Crystal & Space group & Theory & Result \\
\hline
Sr3AuN & Pm-3m & r2SCAN+rVV10 & mean Bader basin volume V$_{Bader}$ of Sr 21.1 Å3; mean Bader basin volume V$_{Bader}$ of Au 51.4 Å3; mean Bader basin volume V$_{Bader}$ of N 20.5 Å3 \\
orthorhombic K(H$_{2}$S)(SH) & Cmc2$_{1}$ & r2SCAN+rVV10 & mean Bader basin volume V$_{Bader}$ of K 21.7 Å3; mean Bader basin volume V$_{Bader}$ of H 5.8 Å3; mean Bader basin volume V$_{Bader}$ of S 30.9 Å3 \\